DFT-r2SCAN predicts that intermetallic Ti$_{2}$FePdBi$_{2}$ [I-42d, #122] has a unit cell volume of 478.8 Å³ and a number of atoms in the cell of 24.

HSEsol predicts that Sr7HgSc16Se32 [Cm] has a unit cell volume of 2962 Å³ and a number of formula units Z of 2.

DFT-PBEsol gives intermetallic RhAl$_{2}$ [I4/mmm, #139] a unit cell volume (Z = 2) of 83.49 Å³.

DFT-PBE gives In3AlN4 [Pm] a unit cell volume of 116.4 Å³, a number of formula units Z of 1 and a volume per atom of 14.55 Å³.

r2SCAN+U gives Sr$_{2}$Cu(PO$_{4}$)$_{2}$ [C2/m, #12] a unit cell volume of 369.7 Å³ and a number of formula units Z of 2.

DFT-PBEsol gives the lead telluride PbTe$_{3}$ [P4/mmm, #123] a unit cell volume of 129.5 Å³ and a number of atoms in the cell of 4.

DFT-HSE06 predicts that intermetallic ZrInSn [Cmcm, #63] has a unit cell volume of 270.3 Å³, a number of atoms in the cell of 12 and a volume per atom of 22.52 Å³.

vdW-DF-C09 gives Sr7Bi3O2 [I4/mmm] a unit cell volume (24 atoms) of 697.7 Å³.